Computed values

* Rb3V3O8 (P-3m1): r2SCAN+U shifted to the HSE06 gap refractive index extrapolated to infinite wavelength 1.95, electronic part of the relative permittivity (εel) 3.78, refractive index at a wavelength of 589 nm 2.01, long-wavelength Δn 0.014, Δn(589 nm) 0.034, Abbe value 17
* HfBeSr2S5 (Cmc21, orthorhombic): r2SCAN shifted to the HSE06 gap refractive index extrapolated to infinite wavelength 2.37, electronic part of the relative permittivity (εel) 5.60, refractive index at a wavelength of 589 nm 2.52, long-wavelength Δn 0.123, Δn(589 nm) 0.188, direct absorption edge (α = 1 μm⁻¹) 2.69 eV
* ZnPd(NH3)4(C2O4)2·4H2O (I222, orthorhombic): r2SCAN+rVV10 shifted to the HSE06 gap refractive index extrapolated to infinite wavelength 1.58, electronic part of the relative permittivity (εel) 2.48, refractive index at a wavelength of 589 nm 1.59, long-wavelength Δn 0.159, Δn(589 nm) 0.168, Abbe value 51
* AgDySe2 (P212121, orthorhombic): r2SCAN shifted to the HSE06 gap refractive index extrapolated to infinite wavelength 2.72, electronic part of the relative permittivity (εel) 7.37, refractive index at a wavelength of 589 nm 3.01, long-wavelength Δn 0.089, Δn(589 nm) 0.094, direct absorption edge (α = 1 μm⁻¹) 2.65 eV
* PtLi2H4 (I4/mmm, tetragonal): r2SCAN shifted to the HSE06 gap refractive index extrapolated to infinite wavelength 2.13, electronic part of the relative permittivity (εel) 4.55, refractive index at a wavelength of 589 nm 2.24, long-wavelength Δn 0.014, Δn(589 nm) 0.076, Abbe value 14
* BiFeO5As (P-1, triclinic): r2SCAN+U shifted to the HSE06 gap refractive index extrapolated to infinite wavelength 2.05, electronic part of the relative permittivity (εel) 4.22, refractive index at a wavelength of 589 nm 2.12, long-wavelength Δn 0.059, Δn(589 nm) 0.064, direct absorption edge (α = 1 μm⁻¹) 3.38 eV
* MoNp2LiO8 (Cmmm, orthorhombic): r2SCAN shifted to the HSE06 gap refractive index extrapolated to infinite wavelength 2.85, electronic part of the relative permittivity (εel) 8.13, refractive index at a wavelength of 589 nm 2.72, long-wavelength Δn 1.143, Δn(589 nm) 1.164, direct absorption edge (α = 1 μm⁻¹) 1.16 eV
* C26H18Cl6FeN10S2 (P-1, triclinic): r2SCAN+rVV10 shifted to the HSE06 gap refractive index extrapolated to infinite wavelength 1.92, electronic part of the relative permittivity (εel) 3.70, refractive index at a wavelength of 589 nm 2.02, long-wavelength Δn 0.308, Δn(589 nm) 0.395, direct absorption edge (α = 1 μm⁻¹) 2.60 eV
* VSnTlBr6 (P312, trigonal): r2SCAN+U+rVV10 shifted to the HSE06 gap refractive index extrapolated to infinite wavelength 2.44, electronic part of the relative permittivity (εel) 5.95, refractive index at a wavelength of 589 nm 2.23, long-wavelength Δn 0.356, Δn(589 nm) 0.259, direct absorption edge (α = 1 μm⁻¹) 1.01 eV
* Tl2Ge2S5 (C2/c): r2SCAN+rVV10 shifted to the HSE06 gap refractive index extrapolated to infinite wavelength 2.49, electronic part of the relative permittivity (εel) 6.21, refractive index at a wavelength of 589 nm 2.67, long-wavelength Δn 0.023, Δn(589 nm) 0.036, Abbe value 10
* RuTlNaBr6 (C2, monoclinic): r2SCAN+rVV10 shifted to the HSE06 gap refractive index extrapolated to infinite wavelength 2.43, electronic part of the relative permittivity (εel) 5.89, refractive index at a wavelength of 589 nm 2.54, long-wavelength Δn 0.119, Δn(589 nm) 0.686, direct absorption edge (α = 1 μm⁻¹) 1.26 eV
* CeLa2Cs2S6 (C2/m, monoclinic): r2SCAN+rVV10 shifted to the HSE06 gap refractive index extrapolated to infinite wavelength 2.12, electronic part of the relative permittivity (εel) 4.51, refractive index at a wavelength of 589 nm 2.27, long-wavelength Δn 0.166, Δn(589 nm) 0.243, direct absorption edge (α = 1 μm⁻¹) 2.69 eV
* C8H14N2O9 (P21): r2SCAN+rVV10 shifted to the HSE06 gap refractive index extrapolated to infinite wavelength 1.60, electronic part of the relative permittivity (εel) 2.57, refractive index at a wavelength of 589 nm 1.62, long-wavelength Δn 0.116, Δn(589 nm) 0.122, Abbe value 61
* Ac2PrK3Se6 (C2/m, monoclinic): r2SCAN+rVV10 shifted to the HSE06 gap refractive index extrapolated to infinite wavelength 2.21, electronic part of the relative permittivity (εel) 4.89, refractive index at a wavelength of 589 nm 2.34, long-wavelength Δn 0.115, Δn(589 nm) 0.151, Abbe value 12
* PbRb2Cl4 (Pbam, orthorhombic): r2SCAN shifted to the HSE06 gap+SOC refractive index extrapolated to infinite wavelength 1.76, electronic part of the relative permittivity (εel) 3.12, refractive index at a wavelength of 589 nm 1.81, long-wavelength Δn 0.037, Δn(589 nm) 0.043, Abbe value 22
* UPbO4 (Pbcm, orthorhombic): r2SCAN shifted to the HSE06 gap+SOC refractive index extrapolated to infinite wavelength 2.25, electronic part of the relative permittivity (εel) 5.04, refractive index at a wavelength of 589 nm 2.32, long-wavelength Δn 0.104, Δn(589 nm) 0.100, Abbe value 21
* Bi2AlKCs2 (Ibam, orthorhombic): r2SCAN+rVV10 shifted to the HSE06 gap refractive index extrapolated to infinite wavelength 2.85, electronic part of the relative permittivity (εel) 8.13, refractive index at a wavelength of 589 nm 3.42, long-wavelength Δn 0.196, Δn(589 nm) 0.493, direct absorption edge (α = 1 μm⁻¹) 1.30 eV
* 2H-VSe2: r2SCAN+rVV10 shifted to the HSE06 gap refractive index extrapolated to infinite wavelength 3.92, electronic part of the relative permittivity (εel) 15.4, refractive index at a wavelength of 589 nm 3.94, long-wavelength Δn 0.717, Δn(589 nm) 0.840, direct absorption edge (α = 1 μm⁻¹) 0.89 eV
* Ga4GeSb2Te (I-42m): r2SCAN+rVV10 shifted to the HSE06 gap refractive index extrapolated to infinite wavelength 3.63, electronic part of the relative permittivity (εel) 13.2, refractive index at a wavelength of 589 nm 4.86, long-wavelength Δn 0.013, Δn(589 nm) 0.020, direct absorption edge (α = 1 μm⁻¹) 1.01 eV
* Li2Pd3O4 (Immm): r2SCAN shifted to the HSE06 gap refractive index extrapolated to infinite wavelength 2.63, electronic part of the relative permittivity (εel) 6.93, refractive index at a wavelength of 589 nm 2.88, long-wavelength Δn 0.481, Δn(589 nm) 0.688, direct absorption edge (α = 1 μm⁻¹) 2.83 eV
* ZrSc3Ag3Se8 (R-3m, rhombohedral): r2SCAN shifted to the HSE06 gap refractive index extrapolated to infinite wavelength 2.92, electronic part of the relative permittivity (εel) 8.52, refractive index at a wavelength of 589 nm 3.47, long-wavelength Δn 0.178, Δn(589 nm) 0.408, direct absorption edge (α = 1 μm⁻¹) 1.91 eV
* LuOAt (P4/nmm, tetragonal): r2SCAN shifted to the HSE06 gap+SOC refractive index extrapolated to infinite wavelength 2.36, electronic part of the relative permittivity (εel) 5.55, refractive index at a wavelength of 589 nm 2.49, long-wavelength Δn 0.201, Δn(589 nm) 0.268, Abbe value 12
* SnHfSr2O6 (P21/c, monoclinic): r2SCAN shifted to the HSE06 gap refractive index extrapolated to infinite wavelength 1.92, electronic part of the relative permittivity (εel) 3.70, refractive index at a wavelength of 589 nm 1.95, long-wavelength Δn 0.009, Δn(589 nm) 0.009, Abbe value 46
* C32H22O2 (P-1, triclinic): r2SCAN+rVV10 shifted to the HSE06 gap refractive index extrapolated to infinite wavelength 2.09, electronic part of the relative permittivity (εel) 4.38, refractive index at a wavelength of 589 nm 2.46, long-wavelength Δn 0.696, Δn(589 nm) 1.382, direct absorption edge (α = 1 μm⁻¹) 1.98 eV
* LaLi2KSb2 (P-3m1, trigonal): r2SCAN+rVV10 shifted to the HSE06 gap refractive index extrapolated to infinite wavelength 3.08, electronic part of the relative permittivity (εel) 9.46, refractive index at a wavelength of 589 nm 4.78, long-wavelength Δn 0.096, Δn(589 nm) 2.338, direct absorption edge (α = 1 μm⁻¹) 1.69 eV
* Na2Ag3OsO6 (C2/m): r2SCAN shifted to the HSE06 gap refractive index extrapolated to infinite wavelength 3.06, electronic part of the relative permittivity (εel) 9.39, refractive index at a wavelength of 589 nm 2.65, long-wavelength Δn 1.125, Δn(589 nm) 1.306, direct absorption edge (α = 1 μm⁻¹) 1.32 eV
* Nb3SbP6O24 (R3, rhombohedral): r2SCAN shifted to the HSE06 gap refractive index extrapolated to infinite wavelength 1.85, electronic part of the relative permittivity (εel) 3.44, refractive index at a wavelength of 589 nm 1.93, long-wavelength Δn 0.019, Δn(589 nm) 0.023, Abbe value 11
* CsV(SO4)2 (P-3): r2SCAN+U shifted to the HSE06 gap refractive index extrapolated to infinite wavelength 1.64, electronic part of the relative permittivity (εel) 2.69, refractive index at a wavelength of 589 nm 1.66, long-wavelength Δn 0.008, Δn(589 nm) 0.011, Abbe value 40
* Nb2NaPS10 (C2/c, monoclinic): r2SCAN+rVV10 shifted to the HSE06 gap refractive index extrapolated to infinite wavelength 2.49, electronic part of the relative permittivity (εel) 6.18, refractive index at a wavelength of 589 nm 2.67, long-wavelength Δn 0.263, Δn(589 nm) 0.403, direct absorption edge (α = 1 μm⁻¹) 2.56 eV
* HgPbK2I4 (C2/m, monoclinic): r2SCAN shifted to the HSE06 gap+SOC refractive index extrapolated to infinite wavelength 2.20, electronic part of the relative permittivity (εel) 4.85, refractive index at a wavelength of 589 nm 2.40, long-wavelength Δn 0.064, Δn(589 nm) 0.115, direct absorption edge (α = 1 μm⁻¹) 2.48 eV
* TcK2I4Cl2 (C2/m, monoclinic): r2SCAN+rVV10 shifted to the HSE06 gap refractive index extrapolated to infinite wavelength 2.22, electronic part of the relative permittivity (εel) 4.94, refractive index at a wavelength of 589 nm 2.66, long-wavelength Δn 0.268, Δn(589 nm) 0.707, direct absorption edge (α = 1 μm⁻¹) 2.18 eV
* Cu2CaGeS4 (I-42m, tetragonal): r2SCAN shifted to the HSE06 gap refractive index extrapolated to infinite wavelength 2.49, electronic part of the relative permittivity (εel) 6.18, refractive index at a wavelength of 589 nm 2.67, long-wavelength Δn 0.055, Δn(589 nm) 0.052, direct absorption edge (α = 1 μm⁻¹) 2.66 eV